First-principles data

Q: What does r2SCAN give for MgZn3Al intermetallic (P21/m)?
A: The energy above hull is 68 meV/atom, the cohesive energy is 1.98 eV/atom, the states at Fermi level is 0.26 per eV per atom, the unenhanced Sommerfeld coefficient is 3.00 mJ/(mol K²) and the density is 5.05 g/cm³.

Q: What does r2SCAN give for Lu5Mg24 intermetallic (I-43m)?
A: The energy above hull is 0.0 meV/atom, the cohesive energy is 2.19 eV/atom, the states at Fermi level is 0.59 per eV per atom, the unenhanced Sommerfeld coefficient is 40.3 mJ/(mol K²) and the density is 3.52 g/cm³.